PBEsol+SOC run on BaPt2Al2 in #129 (remark: doubtful: it includes the strain energy of another functional's geometry) finished: formation energy = -0.84 eV per atom